First-principles data

Compound; Space group; Functional; Result
hexagonal BiYbLi; P63mc; r2SCAN+rVV10; "energy above hull (E_hull) 9 meV per atom; cohesive energy 3.02 eV atom⁻¹; DOS(E_F) 0.23 per eV per atom; bare linear specific-heat coefficient γ_b 1.59 mJ/(mol K²); mass per unit volume 8.77 g/cc; formation energy per atom including spin-orbit coupling -0.842 eV atom⁻¹"
tetragonal dihafnium nitride (Hf2N); P42/mnm; r2SCAN, harmonic; "harmonic vibrational entropy at 298 K from r2SCAN 82.5 J/(mol K); highest q = 0 phonon frequency from the analytic part of the r2SCAN dynamical matrix 562 1/cm; frequency of the leading phonon instability in r²SCAN (negative, 0 if no mode is unstable) 0 1/cm; min ω_opt(Γ) (r2SCAN, < 0 if imaginary) 8 1/cm; phonon DOS centroid (r2SCAN) 259 1/cm; r2SCAN ZPE 48.2 meV per atom"
Ca6IrAu; P-31c; DFT (r2SCAN); "energy above hull (E_hull) 47 meV per atom; cohesive energy 3.25 eV atom⁻¹; DOS(E_F) 0.64 per eV per atom; bare linear specific-heat coefficient γ_b 12.08 mJ/(mol K²); mass per unit volume 3.70 g/cc; formation energy per atom including spin-orbit coupling -0.359 eV atom⁻¹"
monoclinic SnCr5Se8; Cm; DFT (r2SCAN); "energy above hull (E_hull) 45 meV per atom; cohesive energy 3.65 eV atom⁻¹; DOS(E_F) 0.23 per eV per atom; bare linear specific-heat coefficient γ_b 7.4 mJ/(mol K²); mass per unit volume 5.45 g/cc; formation energy per atom including spin-orbit coupling -0.729 eV atom⁻¹"
cubic MoWNbTa; F-43m; PBEsol+DMFT; Sommerfeld parameter γ 5.288 mJ/(mol K²)
tetragonal Zn3Co; I4/mmm; DFT (r2SCAN); "energy above hull (E_hull) 34 meV per atom; cohesive energy 2.32 eV atom⁻¹; DOS(E_F) 0.13 per eV per atom; bare linear specific-heat coefficient γ_b 1.24 mJ/(mol K²); mass per unit volume 8.33 g/cc"
orthorhombic Fe2CsS3; Cmcm; r2SCAN+rVV10; "S_vib at 50 K 30.0 J/(mol K); S_vib at 100 K 75.0 J/(mol K); S_vib at 200 K 147.0 J/(mol K); S_vib at 298 K 198.6 J/(mol K); S_vib at 600 K 297.6 J/(mol K); S_vib at 1000 K 372.6 J/(mol K)"
orthorhombic RhYLa2; Pnma; DFT (r2SCAN); "energy above hull (E_hull) 22 meV per atom; cohesive energy 4.82 eV atom⁻¹; DOS(E_F) 0.89 per eV per atom; bare linear specific-heat coefficient γ_b 8.40 mJ/(mol K²); mass per unit volume 6.44 g/cc"
tetragonal CuRh4Fe; P4/mmm; DFT (r2SCAN); "energy above hull (E_hull) 101 meV per atom; cohesive energy 5.04 eV atom⁻¹; DOS(E_F) 1.31 per eV per atom; bare linear specific-heat coefficient γ_b 18.54 mJ/(mol K²); mass per unit volume 11.15 g/cc"
monoclinic Ca4SrO5; C2/m; DFT (r2SCAN); "S_vib at 50 K 7 J/(mol K); S_vib at 100 K 42 J/(mol K); S_vib at 200 K 137 J/(mol K); S_vib at 298 K 215 J/(mol K); S_vib at 600 K 375 J/(mol K); S_vib at 1000 K 500 J/(mol K)"
hexagonal CoZrGe; P63/mmc; PBEsol+DMFT; Sommerfeld parameter γ 6.870 mJ/(mol K²)
Ti4AlC2P; P-6m2; DFT (r2SCAN); "energy above hull (E_hull) 62 meV per atom; cohesive energy 6.06 eV atom⁻¹; DOS(E_F) 0.51 per eV per atom; bare linear specific-heat coefficient γ_b 9.68 mJ/(mol K²); mass per unit volume 4.28 g/cc"